Crystal; Space group; Method; Result
orthorhombic HoAu3; Pmmn; DFT-r2SCAN; "unit cell volume 155.9 Å³; number of formula units Z 2; volume per atom 19.49 Å³"
rhombohedral Sn2Ge5Si; R3m; optB88-vdW; "unit cell volume (hexagonal axes) 641.9 Å³; number of formula units Z 3; volume per atom 26.75 Å³"
orthorhombic Ti2InB2; Cmmm; DFT-r2SCAN; "unit cell volume 126.4 Å³; number of atoms in the cell 10"
orthorhombic Tb2Ni2Zn; Immm; DFT-r2SCAN; "unit cell volume 181.6 Å³; number of formula units Z 2; volume per atom 18.16 Å³"
monoclinic AlZn3P2; C2/m; PET-MAD-S 1.6 (machine-learned potential); unit cell volume (24 atoms) 385.7 Å³
orthorhombic TiNb2VN4; Pmm2; r2SCAN+SOC; unit cell volume (8 atoms) 78.86 Å³
HfMo3N4; I4/mmm; DFT-PBEsol; "unit cell volume 164.2 Å³; number of atoms in the cell 16; volume per atom 10.26 Å³"
trigonal K2RuH6; P-3m1; DFT-r2SCAN; "unit cell volume 107.8 Å³; number of atoms in the cell 9; volume per atom 11.97 Å³"
tetragonal HfTiAg; P4/nmm; DFT-PBEsol; unit cell volume (6 atoms) 108.5 Å³
rhombohedral PbSnSbBi; R3m; PET-OMat-S (machine-learned potential); "unit cell volume (hexagonal axes) 440.8 Å³; number of formula units Z 3"
rhombohedral indium sulphide (In2S3); R-3c; PET-OMAD-S (machine-learned potential); "unit cell volume (hexagonal axes, 30 atoms) 659.5 Å³; volume per atom 21.98 Å³"
monoclinic CdSnZn2Te4; C2/m; DFT-HSE06; unit cell volume (16 atoms) 424.2 Å³